Computed values

## tetragonal DyErO2Br2 in P4mm, No. 99
r²SCAN+rVV10 results
electron DOS effective mass: 0.60 mₑ
effective DOS Nc (T = 300 K): 1.2e+19 per cm³
energy difference between the first and second conduction bands: 0.37 eV
hole effective mass mp*: 1.6 mₑ
valence band DOS mass: 1.8 mₑ
effective DOS Nv (T = 300 K): 5.8e+19 per cm³